crystal & space group & method & remark & result \\
\hline
Al4CN2O & I-42m & PBEsol+D3(BJ) & - & volume of the conventional unit cell (Z = 2) 170.3 Å³; volume per atom 10.64 Å³ \\
cubic antiperovskite K$_3$OI & - & DFT-r2SCAN & - & volume of the conventional unit cell (5 atoms) 148.4 Å³ \\
Y$_2$Cu$_2$O$_5$ & Pna2$_1$ & r²SCAN+U & - & volume of the conventional unit cell 472.0 Å³; number of formula units Z 4 \\
SrCaTi$_2$O$_6$ & Imm2 & DFT (LDA) & - & volume of the conventional unit cell 221.4 Å³; number of atoms in the cell 20 \\
CaZnGe$_2$ & R$\bar{3}$m & AM05 & - & volume of the conventional unit cell (hexagonal axes, Z = 3) 248.3 Å³ \\
AgInTeSe & I2$_1$2$_1$2$_1$ & r²SCAN+rVV10 & - & volume of the conventional unit cell (16 atoms) 486.6 Å³ \\
Y2CdO2Br4 & P21/m & DFT-r2SCAN & - & volume of the conventional unit cell 434.0 Å³; number of atoms in the cell 18 \\
ZrNb6Zn & P4mm & DFT-r2SCAN & - & volume of the conventional unit cell (8 atoms) 144.9 Å³ \\
BaRh$_2$Sb$_2$ & P4/nmm & r²SCAN+rVV10 & - & volume of the conventional unit cell (Z = 2) 228.9 Å³ \\
CdPbO3 & R-3 & DFT-r2SCAN & - & volume of the conventional unit cell (hexagonal axes) 420.0 Å³; number of formula units Z 6 \\
Hf$_4$CO & I4$_1$md & DFT-HSE06 & - & volume of the conventional unit cell 378.8 Å³; number of formula units Z 4 \\
CsNaMgTe$_2$ & C2/m & r²SCAN+rVV10 & - & volume of the conventional unit cell (Z = 4) 753.4 Å³; volume per atom 37.67 Å³ \\
Ni$_2$VTaO$_6$ & R3 & HSE12 & - & volume of the conventional unit cell (hexagonal axes) 310.9 Å³; number of atoms in the cell 30 \\
CsNp$_2$F$_8$ & C2/m & DFT-r2SCAN & - & volume of the conventional unit cell (22 atoms) 364.8 Å³; volume per atom 16.58 Å³ \\
BaSrSnTiO6 & Pmm2 & DFT-PBEsol & - & volume of the conventional unit cell 130.6 Å³; number of formula units Z 1 \\
InAlAsSb & P222$_1$ & PET-MAD-S 1.6 (machine-learned potential) & - & volume of the conventional unit cell 229.6 Å³; number of formula units Z 2 \\
SrV$_2$PdSe$_8$ & P$\bar{3}$ & r²SCAN+D3(BJ) & - & volume of the conventional unit cell 293.2 Å³; number of formula units Z 1 \\
Ti$_4$Al$_3$ & P6/mmm & EAM (force field) & doubtful: it relaxed to a cell whose proportions differ from the given one's by over 8% & volume of the conventional unit cell 122.5 Å³; number of formula units Z 1 \\
Li$_3$SeO$_4$F & P$\bar{4}$3m & WC & - & volume of the conventional unit cell 101.3 Å³; number of formula units Z 1; volume per atom 11.26 Å³ \\
Cu$_2$Al$_3$ & P$\bar{3}$m1 & DFT-r2SCAN & - & volume of the conventional unit cell 72.71 Å³; number of atoms in the cell 5; volume per atom 14.54 Å³ \\
KGdIr2S6 & P4/mmm & PET-OMat-S (machine-learned potential) & - & volume of the conventional unit cell 203.7 Å³; number of atoms in the cell 10 \\
CuAlO$_2$ & R3m & SevenNet-l3i5 (machine-learned potential) & - & volume of the conventional unit cell (hexagonal axes) 140.0 Å³; number of formula units Z 3 \\
HfNb$_2$N$_3$ & I4/mmm & DFT-r2SCAN & - & volume of the conventional unit cell 133.7 Å³; number of formula units Z 2 \\
TiNb2C2 & R-3m & DFT-r2SCAN & - & volume of the conventional unit cell (hexagonal axes) 187.9 Å³; number of atoms in the cell 15; volume per atom 12.53 Å³ \\